Computed values

Sr₃Fe₂O₄Cl₂ in I4/mmm by r2SCAN+U → swelling on filling with F 3.6 %, mean binding energy of F in the voids 3.98 eV per atom, energy above rivals once filled with F 96 meV per atom, mean binding energy of the F that fills it 3.98 eV, size of the change of volume for each F atom added 6.7 Å³